Within r²SCAN+rVV10, vacancy-ordered double perovskite PdCs₂I₆ is found to have an absorption of a small sphere in water (400 to 700 nm) of 13 μm²/μm³ and an absorption of a small sphere in water (700 to 1350 nm) of 11 μm²/μm³. Within r2SCAN, MgNi2Al2 (space group P4/mbm) is found to have an absorption of a small sphere in water (400 to 700 nm) of 15 μm²/μm³ and an absorption of a small sphere in water (700 to 1350 nm) of 5.8 μm²/μm³. Within r2SCAN, SnGa₄Zn (space group C2/m, #12) is found to have an absorption of a small sphere in water (400 to 700 nm) of 5.0 μm²/μm³ and an absorption of a small sphere in water (700 to 1350 nm) of 1.4 μm²/μm³. IrLaSr₂ (space group Amm2, #38) was studied in r²SCAN+rVV10, where its absorption of a small sphere in water (400 to 700 nm) equals 26 μm²/μm³ and its absorption of a small sphere in water (700 to 1350 nm) equals 7.4 μm²/μm³. Within r2SCAN, TaMnRuAl (space group P4mm) is found to have an absorption of a small sphere in water (400 to 700 nm) of 11 μm²/μm³ and an absorption of a small sphere in water (700 to 1350 nm) of 4.2 μm²/μm³. hexagonal SnNi₃ was studied in r2SCAN, where its absorption of a small sphere in water (400 to 700 nm) equals 24 μm²/μm³ and its absorption of a small sphere in water (700 to 1350 nm) equals 4.5 μm²/μm³. Within r2SCAN, ScCo4P2 (space group P42/mnm) is found to have an absorption of a small sphere in water (400 to 700 nm) of 16 μm²/μm³ and an absorption of a small sphere in water (700 to 1350 nm) of 3.9 μm²/μm³. Within r2SCAN, LaMg8Pd4 (space group I4/mmm) is found to have an absorption of a small sphere in water (400 to 700 nm) of 26 μm²/μm³ and an absorption of a small sphere in water (700 to 1350 nm) of 3.1 μm²/μm³.